DFT-r2SCAN gives trigonal RbKSeO₃ (P3̄m1, No. 164) an energy above hull of 0.0 meV/atom, a cohesive energy of 3.72 eV/atom and a density of 3.51 g/cm³.